DFT results

* Ga2PaCl8 (C2/m): r²SCAN+rVV10 shifted to the HSE06 gap long-wavelength index of refraction 1.79, clamped-ion dielectric permittivity ε(∞) 3.22, real refractive index (589 nm) 1.82, optical birefringence (λ → ∞) 0.106, birefringence (λ = 589 nm) 0.118, Abbe number 35
* C14H14B2CuN2O8S4 (P-1): r²SCAN+rVV10 shifted to the HSE06 gap long-wavelength index of refraction 1.91, clamped-ion dielectric permittivity ε(∞) 3.66, real refractive index (589 nm) 2.01, optical birefringence (λ → ∞) 0.487, birefringence (λ = 589 nm) 0.561, direct absorption onset at α = 1 μm⁻¹ 3.07 eV
* CsCdMoF6 (Imma): r²SCAN+U shifted to the HSE06 gap long-wavelength index of refraction 1.53, clamped-ion dielectric permittivity ε(∞) 2.35, real refractive index (589 nm) 1.55, optical birefringence (λ → ∞) 0.010, birefringence (λ = 589 nm) 0.011, Abbe number 55
* SrRhH5 (Pbcm): r²SCAN shifted to the HSE06 gap long-wavelength index of refraction 2.29, clamped-ion dielectric permittivity ε(∞) 5.24, real refractive index (589 nm) 2.43, optical birefringence (λ → ∞) 0.033, birefringence (λ = 589 nm) 0.064, direct absorption onset at α = 1 μm⁻¹ 3.04 eV